Q: What does r2SCAN meta-GGA give for SrCaSi2 (space group Amm2)?
A: The Sr-4d N(E_F) per eV per Sr atom is 0.45, the Ca-3d N(E_F) per eV per Ca atom is 0.30 and the Si-3p N(E_F) per eV per Si atom is 0.16.

Task: estimate the r²SCAN+U result for Sr2CuRuO6 (space group #87).
Answer: Sr-4d N(E_F) per eV per Sr atom 0.071, Cu-3d N(E_F) per eV per Cu atom 0.10, Ru-4d N(E_F) per eV per Ru atom 1.73 and O-2p N(E_F) per eV per O atom 0.44

Task: estimate the r2SCAN meta-GGA result for Pu2N2Te (space group #139).
Answer: Pu-6d N(E_F) per eV per Pu atom 0.037, Pu-5f N(E_F) per eV per Pu atom 0.80, N-2p N(E_F) per eV per N atom 0.039, Te-5s N(E_F) per eV per Te atom 0.003 and Te-5p N(E_F) per eV per Te atom 0.042

Q: What does r²SCAN+rVV10 give for La6BiS4 (space group #63)?
A: The La-5d N(E_F) per eV per La atom is 0.93, the La-4f N(E_F) per eV per La atom is 0.16, the Bi-6s N(E_F) per eV per Bi atom is 0.006, the Bi-6p N(E_F) per eV per Bi atom is 0.075 and the S-3p N(E_F) per eV per S atom is 0.069.

Q: What does r2SCAN meta-GGA give for Y4PdAg2Ga (space group #166)?
A: The Y-4d N(E_F) per eV per Y atom is 0.82, the Pd-4d N(E_F) per eV per Pd atom is 0.14, the Ag-4d N(E_F) per eV per Ag atom is 0.067, the Ga-4s N(E_F) per eV per Ga atom is 0.023 and the Ga-4p N(E_F) per eV per Ga atom is 0.43.

Task: estimate the r2SCAN meta-GGA result for Ta3Nb4Ni6 (space group #166).
Answer: Ta-5d N(E_F) per eV per Ta atom 0.96, Nb-4d N(E_F) per eV per Nb atom 1.09 and Ni-3d N(E_F) per eV per Ni atom 0.82

Q: What does r2SCAN meta-GGA give for BaCaLa2Ni (space group #123)?
A: The Ba-5d N(E_F) per eV per Ba atom is 0.94, the Ca-3d N(E_F) per eV per Ca atom is 0.32, the La-5d N(E_F) per eV per La atom is 0.94, the La-4f N(E_F) per eV per La atom is 0.077 and the Ni-3d N(E_F) per eV per Ni atom is 0.21.

Q: What does r²SCAN+rVV10 give for TlAgSbBr6 (space group #163)?
A: The Tl-6s N(E_F) per eV per Tl atom is 0.88, the Tl-6p N(E_F) per eV per Tl atom is 0.034, the Ag-4d N(E_F) per eV per Ag atom is 0.52, the Sb-5s N(E_F) per eV per Sb atom is 0.18, the Sb-5p N(E_F) per eV per Sb atom is 0.075 and the Br-4p N(E_F) per eV per Br atom is 0.45.